Simulation summary

Heusler Ru<sub>2</sub>MnSn by r2SCAN -> wavelength (dip in reflectance) 400 nm, reflectance (dip in reflectance) 48 %
ZrPt<sub>2</sub>In<sub>7</sub> (I4/mmm, #139) by r2SCAN -> wavelength (dip in reflectance) 670 nm, reflectance (dip in reflectance) 54 %
YCuSn (Pnma, #62) by r2SCAN -> wavelength (dip in reflectance) 440 nm, reflectance (dip in reflectance) 42 %
Y<sub>2</sub>PdAgGa<sub>4</sub> (Amm2, #38) by r2SCAN -> wavelength (dip in reflectance) 410 nm, reflectance (dip in reflectance) 46 %
YScGa4 (F-43m) by r2SCAN -> wavelength (dip in reflectance) 620 nm, reflectance (dip in reflectance) 57 %
V2AlC (R3m) by r2SCAN -> wavelength (dip in reflectance) 440 nm, reflectance (dip in reflectance) 42 %
Sc6FeBi2 (P-62m) by r2SCAN -> wavelength (dip in reflectance) 410 nm, reflectance (dip in reflectance) 40 %
Ti<sub>2</sub>AlN (P6<sub>3</sub>/mmc, #194) by r2SCAN -> wavelength (dip in reflectance) 630 nm, reflectance (dip in reflectance) 43 %
FeCo2Zn (P4/mmm) by r2SCAN -> wavelength (dip in reflectance) 510 nm, reflectance (dip in reflectance) 53 %
La<sub>2</sub>Au<sub>4</sub>SnBi (P-3m1, #164) by r2SCAN -> wavelength (dip in reflectance) 530 nm, reflectance (dip in reflectance) 45 %
CaMgGa2Al2 (P-3m1) by r2SCAN -> wavelength (dip in reflectance) 690 nm, reflectance (dip in reflectance) 61 %
Li<sub>3</sub>PmBi<sub>2</sub> (P-3m1, #164) by r2SCAN -> wavelength (dip in reflectance) 530 nm, reflectance (dip in reflectance) 39 %